[r2SCAN] Li₄Be₃(PO₄)₃Br (P-43n): CV,m at 50 K = 39 J/(mol K), CV,m at 100 K = 113 J/(mol K), CV,m at 200 K = 253 J/(mol K), CV,m at 298 K = 350 J/(mol K), CV,m at 600 K = 488 J/(mol K), CV,m at 1000 K = 538 J/(mol K)
[r2SCAN] Chevrel-phase Mo₃Te₄: CV,m at 50 K = 62.3 J/(mol K), CV,m at 100 K = 120.4 J/(mol K), CV,m at 200 K = 156.8 J/(mol K), CV,m at 298 K = 166.6 J/(mol K), CV,m at 600 K = 172.2 J/(mol K), CV,m at 1000 K = 173.6 J/(mol K)
[r²SCAN+U] GaCrF₆ (R-3): CV,m at 50 K = 19.2 J/(mol K), CV,m at 100 K = 65.6 J/(mol K), CV,m at 200 K = 128.8 J/(mol K), CV,m at 298 K = 159.2 J/(mol K), CV,m at 600 K = 187.2 J/(mol K), CV,m at 1000 K = 195.2 J/(mol K)
[r²SCAN+rVV10] Na₃Bi (trisodium bismuthide) (Fm-3m): CV,m at 50 K = 48.8 J/(mol K), CV,m at 100 K = 78.8 J/(mol K), CV,m at 200 K = 93.6 J/(mol K), CV,m at 298 K = 96.8 J/(mol K), CV,m at 600 K = 99.2 J/(mol K), CV,m at 1000 K = 99.6 J/(mol K)